Computed values

r2SCAN+SOC predicts that tetragonal WV$_{2}$Si$_{2}$ (space group P4/mbm) (remark: doubtful: it includes the strain energy of another functional's geometry) has an energy of formation of -0.40 eV/atom.
GGA-PBEsol predicts that the monoclinic SrSbO$_{2}$Cl(110) surface (space group P2$_{1}$/m) (10.5 Å film) has a surface electron affinity of 2.82 eV.
r²SCAN gives orthorhombic Al$_{2}$Rh$_{5}$Si (space group Pbam) a bulk modulus of 233 GPa.
r²SCAN predicts that Ag5PTe2S4 (space group Amm2) has an energy of formation of -0.14 eV/atom.
r2SCAN+SOC gives hole carriers in monoclinic diarsenic tritelluride (remark: The undoped crystal's own electrons and holes change the coefficient by 10 μV/K or more up to 10¹⁹ per cm³ at 600 K and up to 10²⁰ at 900 K, and the second set's often at heavier doping and lower temperature too. Those values, of which some even have their sign reversed, hang on the gap, and on giving electrons and holes the same relaxation time. r2SCAN usually makes a gap too narrow. HSE06 gives these bands a gap of 0.58 eV) a Seebeck coefficient at 900 K (doping 1e+18 per cm³) of -109 μV/K, a Seebeck coefficient at 900 K (doping 1e+19 per cm³) of 48 μV/K, a Seebeck coefficient at 900 K (doping 1e+20 per cm³) of 268 μV/K and a Seebeck coefficient at 900 K (doping 1e+21 per cm³) of 127 μV/K.
r²SCAN predicts that rhombohedral TlPd$_{3}$K$_{2}$ (space group R$\bar{3}$m) has an electrons per atom (filled shells, Tl 6p) of 2.0 and a band centre from the Fermi level (filled shells, Tl 6p) of -2.37 eV.
r2SCAN+SOC predicts that orthorhombic PtNi$_{2}$ (space group Cmcm) has a magnetic anisotropy constant of 3.31 MJ/m³, a magnetic anisotropy energy of 0.38 meV per magnetic atom, a magnetic anisotropy field of 13 T, a magnetic hardness parameter of 3.24, a bound on the energy product of 79 kJ/m³ and a spin magnetisation of 0.63 T.
r²SCAN predicts that rhombohedral Sn$_{2}$Ni$_{3}$Mn$_{3}$ (space group R3m) has a nearest neighbours (Mn–Ni) of 2.49 Å, a nearest neighbours (Ni–Sn) of 2.58 Å and a nearest neighbours (Mn–Mn) of 2.65 Å.
r2SCAN+rVV10 with HSE06 band edges gives RuSb$_{2}$(010) on top of SnO$_{2}$(101), fit 3 a valence offset (film less substrate) of 1.90 eV and a conduction offset (film less substrate) of -0.428 eV.
r2SCAN shifted to the HSE06 gap predicts that monoclinic TiRb$_{2}$Cl$_{2}$F$_{4}$ (space group C2/m) has a refractive index at long wavelengths of 1.62, an electronic permittivity of 2.62, a refractive index at 589 nm of 1.65, a birefringence at long wavelengths of 0.109, a birefringence at 589 nm of 0.130 and a Abbe number of 33.
r2SCAN shifted to the HSE06 gap gives Ba4NpZr3O12 (space group Im-3m) an onset of direct absorption at 10 per μm of 6.30 eV, a direct absorption at 589 nm of 0.00 per μm and an efficiency of an ideal solar cell 0.5 μm thick by direct absorption of 2.5 %.
r²SCAN predicts that Mg2Ag5Al3 (space group C2/m) has a mean Bader charge (Mg) of 1.57 e, a mean Bader charge (Ag) of -1.03 e and a mean Bader charge (Al) of 0.68 e.
r2SCAN+U predicts that trigonal VCa$_{2}$K$_{3}$F$_{9}$ (space group P$\bar{3}$m1) has an energy above hull of 23 meV/atom and a density of 2.89 g/cm³.
r²SCAN gives the monoclinic Pd$_{5}$Ge$_{3}$(110) surface (space group C2/c) a surface energy of 1.12 J/m2.
HSE06+D3 predicts that orthorhombic boron monosulfide (space group Fmm2) (on the lattice of BSe) has a lowest optical phonon at the zone centre (negative if imaginary) of 193.1 cm⁻¹.
GGA-PBEsol predicts that ScTaN2O (space group Pmc21) has a lowest optical phonon at the zone centre (negative if imaginary) of 79.75 cm⁻¹, a mean electronic relative permittivity of 8.936 and a long-wavelength refractive index (mean over directions) of 2.989.
GGA-PBEsol gives tetragonal TlHg$_{2}$LiO$_{4}$ (space group I$\bar{4}$2m) (remark: doubtful: the cell is unstable against strain in DFT) an elastic constant C11 of 70.10 GPa, an elastic constant C12 of 67.41 GPa, an elastic constant C13 of 73.21 GPa, an elastic constant C33 of 103.3 GPa and an elastic constant C44 of -44.54 GPa.
r²SCAN predicts that orthorhombic RuTiP (space group Pnma) has a mean Bader charge (Ti) of 1.47 e, a mean Bader charge (Ru) of -0.53 e and a mean Bader charge (P) of -0.94 e.
r²SCAN gives MnTi3Se6 (space group R-3) a nearest neighbours (Ti–Se) of 2.57 Å and a nearest neighbours (Mn–Se) of 2.64 Å.
r²SCAN gives orthorhombic AlTl$_{2}$F$_{5}$ (space group Cmcm) an energy above hull of 12 meV/atom, a cohesive energy of 4.44 eV/atom, a density of 6.06 g/cm³ and a formation energy with spin-orbit coupling of -2.870 eV/atom.
r²SCAN gives cubic Cr$_{5}$GaSe$_{8}$ (space group F$\bar{4}$3m) a mean on site force constant (Ga) of 122 N/m, a mean on site force constant (Cr) of 148 N/m and a mean on site force constant (Se) of 128 N/m.
r²SCAN predicts that orthorhombic Ga$_{7}$Cu$_{5}$Mg (space group Imm2) has a unscreened plasma energy of free electrons of 5.52 eV, a least unscreened plasma energy over polarisations of 4.84 eV, a lowest plasmon of 14.80 eV, a plasmonic quality −ε1/ε2 at 633 nm of 0.80, a sunlight absorbed by an opaque piece of 23 % and a daylight through a 10 nm film of 12 %.
r²SCAN gives La3PdGa5O14 (space group P321) a mean Bader charge (La) of 2.24 e, a mean Bader charge (Pd) of 1.52 e, a mean Bader charge (Ga) of 1.92 e and a mean Bader charge (O) of -1.27 e.
r2SCAN+D4, for the best-conducting or the mean polarisation predicts that Ho4Ir3 (space group R-3m) (remark: above a zero of ε1 at 0.87 eV that is too damped to count) has an energy of the lowest plasmon for the best-conducting or the mean polarisation of 11.92 eV.
r2SCAN+U gives the (010) surface of CaMnP2O7 (space group P-1) (ending in 3 O over Ca) a moment within spheres of topmost atoms (Mn) of 4.23 μB.
r²SCAN predicts that monoclinic Zn$_{2}$Sr$_{2}$Ge (space group C2/m) has a permittivity at 633 nm (ε1) of 0.12 and a permittivity at 633 nm (ε2) of 14.
rev-vdW-DF2 gives trigonal ZrHf$_{2}$S$_{3}$Te$_{3}$ (space group P3m1) a density of states within about 0.2 eV of the Fermi level of 0.292 states/eV per atom.
r²SCAN gives Pb2Cd3(SeO3)4I2 (space group P2/c) a shear modulus of 15.6 GPa, a Young's modulus of 39.9 GPa, a Poisson ratio of 0.28, a density of 5.61 g/cm³, a hydrostatic bulk modulus of 26.6 GPa and a universal anisotropy index of 1.1.
r2SCAN+SOC gives Cu2CdSiTeS3 (space group Cm) a valence spin splitting of 7 meV, a conduction spin splitting of 0.00 meV and a conduction spin splitting coefficient α of 0.22 eV Å.
r²SCAN predicts that trigonal RuLi (space group P$\bar{3}$m1) has an energy of formation of 0.08 eV/atom.
v2-sregTM predicts that triclinic Ag$_{6}$Au$_{2}$Mn (space group P$\bar{1}$) has a density of states within about 0.2 eV of the Fermi level of 0.337 states/eV per atom, a spin polarisation near the Fermi level of -17.82 % and a largest spin moment on one atom of 4.033 μB.
r²SCAN gives rhombohedral Ga$_{2}$MgCa$_{4}$ (space group R$\bar{3}$m) a states at the Fermi level of 0.63 per eV per atom.